| crystal | space group | theory | result |
|---|---|---|---|
| C8H6EuNO8 | P-1 | r2SCAN+rVV10 | elastic constant (C24) 9.4 GPa; elastic constant (C25) 2.9 GPa; elastic constant (C26) 5.4 GPa; elastic constant (C34) 28.1 GPa; elastic constant (C35) 7.9 GPa; elastic constant (C36) 1.6 GPa |
| ScMg5Pd6 | P2/m | r2SCAN meta-GGA | mean Bader basin volume (Sc) 10.2 Å³; mean Bader basin volume (Mg) 5.6 Å³; mean Bader basin volume (Pd) 25.8 Å³ |